First-principles data

When CuGeO3 [Pmma] is calculated with HSE06 (remark: the magnetic order is undecided), the magnetic moment is 0.00 μB per formula unit.
When InFeCa [I4/mmm] is calculated with r²SCAN (remark: the magnetic order is undecided), the magnetic moment is 2.6 μB per formula unit.
We ran r²SCAN on ZnPt4Pd5 [Pmmm] and found that its magnetic moment is 1.07 μB per formula unit.
When Pd2Sr2Ge [Fdd2] is calculated with r²SCAN, the magnetic moment is 0.00 μB per formula unit.
When BaMoF6 [R-3] is calculated with HSE06, the magnetic moment is 2.0 μB per formula unit.
We ran r²SCAN on C14 Laves phase Fe2Ti and found that its magnetic moment is 3.4 μB per formula unit.
We ran r²SCAN on NbPtSi [Pnma] and found that its magnetic moment is 0.00 μB per formula unit.
We ran r²SCAN on TaC [I41md] and found that its magnetic moment is 0.00 μB per formula unit.